First-principles data

## W$_4$AlGeC$_2$ (space group P-6m2)
mBEEF results
conventional cell volume (8 atoms): 103.9 Å³

## FeRh$_4$Zn$_2$Sn (space group P4/mmm)
MACE-MPA-0 (machine-learned potential) results
unit cell volume: 116.2 Å³
number of formula units Z: 1

## IrTeCl (space group C2/m)
r2SCAN+rVV10 results
unit cell volume: 283.6 Å³
number of atoms in the cell: 12

## Y6C3Se2S (space group C2/m)
PET-MAD-S 1.6 (machine-learned potential) results
cell volume V: 475.9 Å³
number of formula units Z: 2
volume per atom: 19.83 Å³